## half-Heusler TiIrSb [F-43m], element: Sb
r2SCAN, harmonic results
RMS displacement of Sb along one axis at 298 K (r2SCAN): 0.062 angstrom